DFT results

Q: What does PBEsol give for t-Se?
A: The lattice constant a is 4.040 Å and the lattice constant c is 5.120 Å.
In the lab, it shows a = 4.366, c = 4.959 Å (hexagonal, 298 K).